Computed values

CaC2-II (C2/c) was studied in DFT (PBEsol), where its unit-cell volume equals 187.2 Å³, its number of atoms in the cell equals 12 and its volume per atom equals 15.60 Å³.

Within DFT (r2SCAN), hexagonal TaPbSe2 (#187) is found to have a unit-cell volume (Z = 1) of 98.61 Å³.

Within DFT (LDA), trigonal TiO2 (#154) is found to have a unit-cell volume (Z = 3) of 142.0 Å³.

Within DFT (LDA), trigonal Sb5AlN3P3 (#156) (remark: doubtful: it relaxed to a cell whose proportions differ from the given one's by over 8%) is found to have a unit-cell volume (Z = 1) of 267.1 Å³.

Within r2SCAN+rVV10, orthorhombic YAgS2 (#62) is found to have a unit-cell volume of 359.0 Å³ and a number of formula units Z of 4.

InGaPSb (R3m) was studied in DFT (PBEsol), where its unit-cell volume (hexagonal axes, 24 atoms) equals 648.5 Å³ and its volume per atom equals 27.02 Å³.

Within SevenNet-l3i5 (machine-learned potential), Au2InGaSe2Te2 (C2) is found to have a unit-cell volume of 484.2 Å³, a number of formula units Z of 2 and a volume per atom of 30.26 Å³.

Within DFT (LDA), cubic Ni3Ga (#221) is found to have a unit-cell volume (Z = 1) of 42.70 Å³.